Computed values

Task: estimate the r2SCAN+rVV10 result for I4/m Ti4O5(001) on Fm-3m TiN(100).
Answer: ideal work of separation 3.17 J m⁻², shortest nearest-neighbour distance across the interface 2.03 Å and work function difference (Ti4O5 minus TiN) -0.742 eV

Task: estimate the r2SCAN+rVV10 result for tetragonal AmAtF (No. 129).
Answer: max. atomic-sphere spin moment m_s 6.30 Bohr magnetons

Q: What does r²SCAN give for tetragonal TiTaNb2 (No. 123)?
A: The Im ε_inter at ħω = 0.5 eV is 106, the Im ε_inter at ħω = 0.75 eV is 74, the Im ε_inter at ħω = 1 eV is 32, the Im ε_inter at ħω = 1.25 eV is 21, the Im ε_inter at ħω = 1.5 eV is 16 and the Im ε_inter at ħω = 2 eV is 13.

Q: What does r²SCAN give for orthorhombic La2Pt9Al (No. 65)?
A: The formation energy from the elements is -0.97 eV per atom.

Q: What does GGA-PBEsol give for rhombohedral Mg2Zn2S3Te (No. 160) (+0.75% (0001) biaxial strain)?
A: The minimum optical phonon frequency ω_min at the Γ point (imaginary modes negative) is 29.53 cm^-1.

Q: What does r2SCAN with HSE06 band edges give for interstitial H in BaZn2(AsO4)2 (P21/c)?
A: The ZPL position for hole capture by a center of charge -1 is 3.36 eV, the E_rel (h⁺ capture at q = -1) is 1.49 eV, the mean phonon energy ħω for hole capture at q = -1 is 42 meV, the lower bound to the Huang-Rhys S factor for hole capture at a centre in charge state -1 is 35.2, the classical barrier ΔE_b for non-radiative hole capture in the -1 charge state is 0.59 eV and the emission peak energy for radiative hole capture in charge state -1 is 1.88 eV.

Q: What does r2SCAN+SOC give for tetragonal Nb3Ru (No. 123)?
A: The volume per atom is 16.9 Å3/atom.

Task: estimate the rev-vdW-DF2 result for a neutral Se vacancy (site 1 of 6) in HfSnSSe3 (P3m1) (36-atom cell, from the pure elements) (remark: doubtful: it includes the strain energy of another functional's geometry).
Answer: formation energy 0.96 eV

Q: What does HSE06 + SOC give for trigonal CaAl2C2 (No. 164)?
A: The intrinsic charge-carrier density (n_i, 900 K) is 9.6e+15 cm^-3.

Task: estimate the r2SCAN+rVV10 result for monoclinic NaPb2LaBr8 (No. 10).
Answer: E above hull 65 meV atom⁻¹, cohesive energy per atom 3.48 eV per atom, ρ 4.79 g/cm3 and SOC-corrected formation energy -1.480 eV per atom

Q: What does r2SCAN + SOC give for orthorhombic La2ZnSnS5 (No. 36) (remark: The undoped crystal's own electrons and holes change the coefficient by 10 μV/K or more up to 10¹⁹ per cm³ at 900 K, and the second set's often at heavier doping and lower temperature too. Those values hang on the gap, and on giving electrons and holes the same relaxation time. r2SCAN usually makes a gap too narrow. HSE06 gives these bands a gap of 1.09 eV)?
A: The intrinsic thermopower at 600 K with a scattering rate proportional to the density of states is -277 μV/K and the intrinsic thermopower at 900 K with a scattering rate proportional to the density of states is -273 μV/K.

Task: estimate the r2SCAN+rVV10 result for Nb2O5–SiO2–La2O3 glass (50.8 mol% Nb2O5, 38.7 mol% SiO2, 10.5 mol% La2O3) (remark: a learned potential made the glass).
Answer: mean Born charge of La 4.41 e, mean Born charge of Nb 5.68 e, mean Born charge of O -2.26 e and mean Born charge of Si 3.86 e